First-principles data

With r2SCAN meta-GGA, we obtain for PtRuO$_{4}$ in #14 a modulus of rigidity of 100 GPa, a Young's modulus of elasticity of 267 GPa, a Poisson ratio (ν) of 0.33, a calculated density of 9.31 g/cc, a B of 255 GPa and a universal anisotropy of 3.8.

With r2SCAN meta-GGA, we obtain for PdSO$_{4}$ in #15 a modulus of rigidity of 13 GPa and a Young's modulus of elasticity of 32 GPa.

Calculations on YCu$_{2}$AlGe in #107 with r2SCAN meta-GGA yield a modulus of rigidity of 51.3 GPa, a Young's modulus of elasticity of 132 GPa, a Poisson ratio (ν) of 0.29, a calculated density of 6.21 g/cc, a B of 105 GPa and a universal anisotropy of 0.19.

With r2SCAN meta-GGA, we obtain for Sc$_{2}$Mn$_{2}$GeSiC in #8 a modulus of rigidity of 66.5 GPa, a Young's modulus of elasticity of 165 GPa, a Poisson ratio (ν) of 0.24, a calculated density of 4.99 g/cc, a B of 105 GPa and a universal anisotropy of 0.59.

With r2SCAN meta-GGA, we obtain for AgCu$_{3}$F$_{7}$ in #2 a modulus of rigidity of 21.4 GPa, a Young's modulus of elasticity of 55.8 GPa, a Poisson ratio (ν) of 0.30, a calculated density of 5.14 g/cc, a B of 35.0 GPa and a universal anisotropy of 2.8.

With r2SCAN meta-GGA, we obtain for ordered Rb$_{0.5}$Li$_{0.5}$F in #15 a modulus of rigidity of 16.2 GPa, a Young's modulus of elasticity of 42.1 GPa, a Poisson ratio (ν) of 0.30, a calculated density of 3.48 g/cc, a B of 35.1 GPa and a universal anisotropy of 0.62.

With r2SCAN meta-GGA, we obtain for Pd$_{6}$ScO$_{8}$ in #225 a modulus of rigidity of 32.7 GPa, a Young's modulus of elasticity of 92.0 GPa, a Poisson ratio (ν) of 0.41, a calculated density of 6.34 g/cc, a B of 163 GPa and a universal anisotropy of 0.02.

With r2SCAN+U, we obtain for CsMn4O8 in C2/m a modulus of rigidity of 27.2 GPa, a Young's modulus of elasticity of 69.8 GPa, a Poisson ratio (ν) of 0.28, a calculated density of 3.79 g/cc, a B of 40.3 GPa and a universal anisotropy of 16.